First-principles data

Q: What does r²SCAN give for the magnesium ruthenium phosphide MgRuP (space group P-62m, no. 189)?
A: The plasma frequency is 3.05 eV, the root mean square (RMS) electron velocity on the Fermi surface is 4.57 ×10⁵ m/s, the ρ0λ product is 25.8 ×10⁻¹⁶ Ω m², the plasma frequency along the direction where it is lowest is 1.81 eV, the plasma frequency along the direction where it is highest is 4.61 eV and the ρλ product along the best axis is 11.4 ×10⁻¹⁶ Ω m².

Task: estimate the r²SCAN result for ZrCo4Pd (space group F-43m).
Answer: plasma frequency 3.41 eV, root mean square (RMS) electron velocity on the Fermi surface 2.31 ×10⁵ m/s, ρ0λ product 13.0 ×10⁻¹⁶ Ω m² and current spin polarization 45 %

Q: What does r²SCAN give for GaAl2Ge (space group R3m)?
A: The plasma frequency is 6.75 eV, the root mean square (RMS) electron velocity on the Fermi surface is 12.0 ×10⁵ m/s, the ρ0λ product is 13.4 ×10⁻¹⁶ Ω m², the plasma frequency along the direction where it is lowest is 6.34 eV, the plasma frequency along the direction where it is highest is 6.94 eV and the ρλ product along the best axis is 12.9 ×10⁻¹⁶ Ω m².

Task: estimate the r²SCAN result for CoPt2Zn (space group Pmmm).
Answer: plasma frequency 6.30 eV, root mean square (RMS) electron velocity on the Fermi surface 7.67 ×10⁵ m/s, ρ0λ product 10.5 ×10⁻¹⁶ Ω m², plasma frequency along the direction where it is lowest 5.44 eV, plasma frequency along the direction where it is highest 6.70 eV and ρλ product along the best axis 8.61 ×10⁻¹⁶ Ω m²